DFT results

Formula & Symmetry & Theory & Result \\
\hline
CoNi & R$\bar{3}$m & r2SCAN meta-GGA & width of the hyperbolic frequency range 0.00 eV; mean imaginary part of the interband dielectric function from 800 to 2500 nm 31 \\
Y3Ge2 & P4/mbm & r2SCAN meta-GGA & normalized volume derivative of the magnetic moment, (V/M)(dM/dV) 0.03; K 75.6 GPa \\